First-principles data

| Formula | System | Theory | Remark | Electron barrier [eV] | Hole barrier [eV] |
|---|---|---|---|---|---|
| Sr contact to AlP(110) | - | r²SCAN with HSE06 band edges | this method failed a lab check: a barrier's change between two contacts on one III–V crystal; this method failed a lab check: a barrier's change between two nitrides or other such compounds on Si or Ge | 0.30 | 1.96 |
| ML HfS$_2$ on a PtTe electrode | - | r²SCAN+rVV10 with HSE06 band edges | this method failed a lab check: a barrier's change between two contacts, against spectra | 0.289 | 1.76 |
| gold contact on InP, Au(001)/InP(001), with oxygen on the phosphorus site at the interface | 1.43 x 10^14 cm^-2 | DFT-r2SCAN | an idealized interface; this method failed its lab check on Si and Ge | 0.18 | 0.85 |
| Os contact to BP(001) | - | r²SCAN with HSE06 band edges | this method failed a lab check: a barrier's change between two contacts on one III–V crystal; this method failed a lab check: a barrier's change between two nitrides or other such compounds on Si or Ge | 1.13 | 0.821 |
| P2$_1$3 CoSi(110) contact on Pnma YF$_3$(010) | - | r²SCAN+rVV10 with HSE06 band edges | this method failed a lab check: a barrier's change between two metals on one substrate | 4.25 | 6.06 |
| Im$\bar{3}$m Li(110) contact on R$\bar{3}$m B$_6$P(10$\bar{1}$1) | - | r²SCAN+rVV10 with HSE06 band edges | this method failed a lab check: a barrier's change between two metals on one substrate | 0.72 | 2.48 |
| Ga contact to BP(110) | - | r²SCAN with HSE06 band edges | this method failed a lab check: a barrier's change between two contacts on one III–V crystal; this method failed a lab check: a barrier's change between two nitrides or other such compounds on Si or Ge | 1.46 | 0.490 |
| Al in place of Ge or Si at the interface of NiSi0.5Ge0.5(10-1) on Si0.5Ge0.5(111) | 1.88×10¹⁴ per cm² | DFT-r2SCAN | a nearly equal site gives another shift; an idealized interface; this method failed its lab check | 0.38 | 0.22 |